- BiI2Cl [Imm2]: DFT (r2SCAN) electron mass in the lightest direction 0.09 mₑ, density-of-states mass of the electrons 1.42 mₑ, electrons' distance to the next band at their edge 1.83 eV, electrons' least distance to the next band, among the states near their edge 1.60 eV, hole mass in the lightest direction 1.11 mₑ, hole mass in the heaviest direction 2.23 mₑ